r2SCAN meta-GGA predicts that Cr$_{7}$Se$_{8}$ (C2/m) (remark: metallic, and in good metals electrons carry most of the heat) has a Pugh ratio (K/G) of 2.45, a v$_{l}$ of 4.62 km s⁻¹, a transverse sound velocity of 2.38 km s⁻¹, an average sound velocity of 2.66 km s⁻¹, a Debye temperature (Θ$_{D}$) of 294 K and a minimum lattice thermal conductivity of 0.72 W/m·K.
r2SCAN with the coupling to phonons gives MnP-type PdSi (spin-orbit: if heavy) a linear specific heat coefficient γ$_{el}$ (r2SCAN, incl. any SOC correction) of 1.60 mJ/(mol K²).
r2SCAN meta-GGA predicts that Ba$_{3}$ScIrO$_{6}$ (R$\bar{3}$c) (T = 300 K) has a third- to second-order force ratio F$_{3}$/F$_{2}$ in percent at classical thermal displacements of 16, a percentage contribution of four-phonon processes to the scattering of heat-carrying phonons of 4 and a percentage contribution of tunneling to thermal conductivity of 5.
r2SCAN meta-GGA gives Mn2ZnGa (P4/mmm) a cell volume per atom of 14.2 Å³/atom.
r2SCAN meta-GGA predicts that LaZn$_{5}$/AlGaN$_{2}$ (000$\bar{1}$) has an interface energy E$_{int}$ of 0.96 J/m².
r2SCAN+rVV10 with HSE06 band edges gives O on As's site in In7AlAs8 (F-43m) (site 16e at 0.88 0.88 0.88) (remark: further charges may be stable) a donor level (+1/0) above E$_{v}$ of 0.69 eV and a donor level (+1/0) below E$_{c}$ of 0.00 eV.
r2SCAN meta-GGA predicts that BaCa$_{3}$Au (Pm$\bar{3}$m) has a computed band-gap energy (incl. SOC) of 0.00 eV.
MACE-MPA-0 (machine-learned potential) predicts that a neutral Ru vacancy (V$_{Ru}$) in BaRuIrGe$_{2}$ (I$\bar{4}$m2) (supercell size: 25 atoms, reference: pure elements) has an E$_{f}$ of 0.90 eV.
r2SCAN with HSE06 band edges predicts that AlCr on amorphous HfO2 (remark: a learned potential made the glass; doubtful) has a p-type SBH of 4.53 eV.
AMSET without the carriers' screening of phonons (r2SCAN's bands fitted to HSE06's, with spin-orbit coupling) gives CdSiSb$_{2}$ (I$\bar{4}$2d) a μ$_{p}$ at 600 K from AMSET of 300 cm2/V·s, a (S²σ)_max for hole doping (AMSET, T = 600 K) of 37.8 μW/(cm K²), a S (AMSET, p = 10¹⁹ cm⁻³, T = 600 K) of 287 uV/K, a peak p-type ZT at 600 K with an assumed lattice thermal conductivity of 0.97, a μ$_{h}$ (AMSET, 600 K, second-best axis) of 267 cm2/V·s and a hole POP scattering rate at 600 K (undoped crystal) of 17.1 per ps.
r2SCAN+D3(BJ)-ATM gives Ca$_{2}$CdSe$_{3}$ (Immm) a cell volume per atom of 26.3 Å³/atom.
r2SCAN+rVV10 gives amorphous Si68Al21Y11 oxide (remark: a learned potential made the glass; this method failed its lab check; its conductivities tend to be low) a κ$_{AF}$(600 K) of 1.09 W/m·K.
r2SCAN meta-GGA gives Y$_{2}$Ni$_{3}$PdSi$_{4}$ (P$\bar{4}$m2) an elastic modulus c$_{11}$ of 248 GPa, an elastic modulus c$_{12}$ of 71.4 GPa, an elastic modulus c$_{13}$ of 116 GPa, an elastic modulus c$_{33}$ of 236 GPa, an elastic modulus c$_{44}$ of 91.5 GPa and an elastic modulus c$_{66}$ of 50.0 GPa.
r2SCAN meta-GGA gives Zr$_{7}$Ni$_{3}$ (P6$_{3}$mc) a per-atom electron population of the occupied Zr(4d) states of 3.1, a centre of gravity of the occupied Zr 4d states with respect to the Fermi energy of -1.72 eV, a per-atom electron population of the occupied Ni(3d) states of 8.8 and a centre of gravity of the occupied Ni 3d states with respect to the Fermi energy of -2.65 eV.
HSE06 with spin–orbit coupling gives mobile electrons in Ag$_{2}$SeO$_{4}$ (Fddd) a maximum PF/τ at 300 K of 2.5 ×10¹⁰ W/(m K² s), a maximum PF/τ at 600 K of 7.1 ×10¹⁰ W/(m K² s) and a maximum PF/τ at 900 K of 13 ×10¹⁰ W/(m K² s).
HSE06 hybrid DFT predicts that a neutral Al vacancy (V$_{Al}$) (site 4 of 6) in Re$_{4}$Al$_{11}$ (P$\bar{1}$) (Re-rich environment, 30 atoms per supercell) (remark: doubtful: it includes the strain energy of another functional's geometry) has an E$_{f}$ of 2.40 eV.
r2SCAN+rVV10 gives the Chevrel phase CeMo$_{6}$S$_{8}$(01$\bar{1}$2) surface a surface formation energy of 0.95 J/m².
r2SCAN+rVV10 with HSE06 band edges gives a N atom occupying a S lattice site (N$_{S}$) in ordered AgInSe$_{0.5}$S$_{1.5}$ (C2) (2b site (0, 0.25, 0.5), under growth conditions most favorable to the defect) a ΔH$_{f}$ (E$_{F}$ = E$_{VBM}$ + E$_{g}$/2) of 3.51 eV.
r2SCAN meta-GGA gives Li2BON (Pmmn) a modulus of rigidity (G) of 55 GPa and a modulus of elasticity of 137 GPa.
r2SCAN with HSE06 band edges gives Sb on Te's site in Ba2CaTeO6 (Fm-3m) a ZPL (e⁻ capture at q = 0) of 4.14 eV, a structural relaxation energy after a defect of charge 0 captures an electron of 1.29 eV, a mean phonon energy E$_{ph}$ for capture of an electron by the 0 charge state of 51 meV, a lower bound on the Huang–Rhys factor S for electron capture in charge state 0 of 25.5, a classical barrier height E$_{b}$ for radiationless electron capture at defect charge 0 of 1.57 eV and a PL peak position for radiative electron capture by the 0 charge state of 2.85 eV.
r2SCAN+rVV10 predicts that Cs$_{3}$OAt (P6$_{3}$/mmc) has a Pugh ratio (K/G) of 1.67, a v$_{l}$ of 2.03 km s⁻¹, a transverse sound velocity of 1.17 km s⁻¹, an average sound velocity of 1.30 km s⁻¹, a Debye temperature (Θ$_{D}$) of 113 K and a minimum lattice thermal conductivity of 0.21 W/m·K.
GW (G0W0@r2SCAN) gives LiH2PO4 (Pna21) a computed smallest direct band-gap energy E$_{g}$,dir of 9.57 eV, a quasiparticle renormalization factor Z at the VBM of 0.82 and a Z(CBM) of 0.88.
OFR2 predicts that Li2BaCrO4 (I-42m) (on the lattice of Li2SrCrO4) has a magnetization M of 0.25 Bohr magnetons per atom.
SevenNet-0 (machine-learned potential) predicts that Co$_{2}$Al$_{2}$Ge (P$\bar{3}$m1) (remark: without LO-TO splitting) has a highest optical phonon frequency at Γ of 329 cm^-1.